First-principles data

PBEsol run on As1 Ca2 Pd3 in R-3m, #166 finished: density of states within about 0.2 eV of the Fermi energy = 0.444 states/eV per atom, Hill shear modulus = 37.61 GPa, Hill Young's modulus E_H = 100.2 GPa, single-crystal elastic constant C11 = 168.1 GPa, single-crystal elastic constant C12 = 66.29 GPa, single-crystal elastic constant C13 = 65.57 GPa
r2SCAN+rVV10 run on Cl6 H2 Ru1 in C2/c, #15 finished: E_hull = 32 meV/atom, atomization energy per atom = 2.83 eV per atom, volumetric mass density = 2.70 g/cm^3
r2SCAN+U run on Cr8 Fe1 Mn3 O16 in Cm, #8 finished: valence band effective density of states N_v at 300 K = 9.5e+20 per cm³, energy offset ΔE to the next same-spin valence band = 0.68 eV, separation of the valence-band edges of the two spin channels = 0.73 eV
r2SCAN+rVV10 run on Ag1 Ba1 Nb1 Se4 in P2_1/m, #11 finished: band-gap shift per unit pressure = -78.5 meV/GPa, calculated band gap volume deformation potential = 2.04 eV, calculated logarithmic volume derivative of the minimum direct bandgap = 1.71 eV, inverse volume compressibility = 26.0 GPa